At the optB88-vdW level, Zr incorporated on the Hf sublattice (ZrHf) in Hf2NiAl3 [P63/mmc] (1 of 12 replaced) (remark: doubtful: it includes the strain energy of another functional's geometry) shows a substitution energy of -0.15 eV. According to PBEsol, C incorporated on the N sublattice (CN) (site 3 of 6) in Zr2TiNb3N6 [P3m1] (1 of 24 replaced) has a substitution energy of 1.81 eV. According to PBEsol, W incorporated on the Co sublattice (WCo) in cubic Laves phase TaCo2 (1 of 16 replaced) has a substitution energy of 0.67 eV. At the PBEsol level, Hf substituting for In in InS [Pnnm] (1 in 16) (remark: doubtful) shows a substitution energy of -1.37 eV. At the r2SCAN level, Br incorporated on the I sublattice (BrI) in a sheet of ZrS2I2 (1 of 12 replaced) shows a substitution energy of -0.57 eV. According to LDA, Pd incorporated on the Cu sublattice (PdCu) (site 1 of 3) in AuCu6Sn5 [P-6m2] (1 of 18 replaced) (remark: doubtful: it includes the strain energy of another functional's geometry) has a substitution energy of -1.04 eV. According to rVV10, Se incorporated on the Te sublattice (SeTe) (site 3 of 3) in monoclinic TaTe2 [C2/m] (1 of 18 replaced) has a substitution energy of -0.73 eV. According to SevenNet-0 (machine-learned potential), N incorporated on the O sublattice (NO) (site 1 of 2) in Nb4O5 [P42/nmc] (1 of 20 replaced) has a substitution energy of 2.79 eV.